First-principles data

When a Ge(110)/BeTe(110) stack is calculated with r2SCAN+rVV10, the valence band lineup (Ge measured from BeTe) is 0.92 eV.
We ran r2SCAN meta-GGA on intermetallic CaMgZn4 in F-43m and found that its formation energy per atom is -0.2 eV atom⁻¹.
When holes in NdAgPb in P63mc is calculated with r2SCAN + spin-orbit coupling (remark: The undoped crystal's own electrons and holes change the coefficient by 10 μV/K or more up to 10²⁰ per cm³ at 300 K, up to 10²⁰ at 600 K and up to 10²⁰ at 900 K, and the second set's often at heavier doping and lower temperature too. Those values, of which some even have their sign reversed, hang on the overlap, and on giving electrons and holes the same relaxation time. r2SCAN can close a real gap. In the DFT code and without spin-orbit coupling, HSE06 gives these bands no gap), the thermoelectric power at 900 K and a carrier density of 1e+18 cm⁻³ is -33 μV/K, the thermoelectric power at 900 K and a carrier density of 1e+19 cm⁻³ is -32 μV/K, the thermoelectric power at 900 K and a carrier density of 1e+20 cm⁻³ is -27 μV/K and the thermoelectric power at 900 K and a carrier density of 1e+21 cm⁻³ is 37 μV/K.
We ran r2SCAN meta-GGA on the barium copper tantalum telluride BaCuTaTe4 in I222 and found that its mean atomic volume is 35 Å³/atom.
We ran r2SCAN meta-GGA on Pd6CuIn3 in P21/m and found that its Vzz(Cu) is 1.61 ×10²¹ V/m², its ηQ(Cu) is 0.48, its magnitude of the Cu quadrupole coupling constant is 8.57 MHz and its maximum copper nuclear quadrupole resonance (NQR) frequency is 4.45 MHz.
We ran r2SCAN with HSE06's shift on a-B2O3-Al2O3-ZnO (31.2 mol% Al2O3 and 21.4 mol% ZnO, balance B2O3) (remark: a learned potential made the glass) and found that its theoretical optical band gap (Tauc) is 6.146 eV and its refractive index at a wavelength of 633 nm is 1.598.
When hole transport in MgCaGe2O6 in C2/c is calculated with r2SCAN + spin-orbit coupling, the thermoelectric power at 900 K and a carrier density of 1e+18 cm⁻³ is 807 μV/K, the thermoelectric power at 900 K and a carrier density of 1e+19 cm⁻³ is 609 μV/K, the thermoelectric power at 900 K and a carrier density of 1e+20 cm⁻³ is 411 μV/K and the thermoelectric power at 900 K and a carrier density of 1e+21 cm⁻³ is 215 μV/K.
When a zinc-site vacancy in petedunnite (ZnCaSi2O6) in C2/c is calculated with r2SCAN with HSE06 band edges (remark: further charges may be stable), the (-/2-) defect level above the top of the valence band is 1.84 eV and the (-/2-) defect level below the bottom of the conduction band is 4.33 eV.
When the magnesium nickel gallium oxide MgNiGa4O8 in R3m is calculated with r2SCAN+U and HSE06, the maximum polar-mode LO frequency ωLO is 720 1/cm.
We ran HSE06 hybrid DFT on the lanthanum oxide La3O in P6_322 and found that its formation energy per atom is -1.4 eV atom⁻¹.
When Ra2PbThO6 in R-3 is calculated with r2SCAN meta-GGA, the energy above the ground-state hull is 8 meV atom⁻¹, the E_coh is 5.61 eV atom⁻¹, the density ρ is 9.32 g/cm^3 and the spin-orbit-corrected formation energy per atom is -2.711 eV atom⁻¹.
When a BiO2(100)/InGa3N4(010) [wurtzite (11-20)] stack is calculated with r2SCAN+rVV10 with HSE06 band edges, the valence band lineup (BiO2 measured from InGa3N4) is -1.46 eV and the conduction band lineup (BiO2 measured from InGa3N4) is -1.34 eV.